tetragonal RbCdAs in P4/nmm | r2SCAN+rVV10 | E_form -0.54 eV atom⁻¹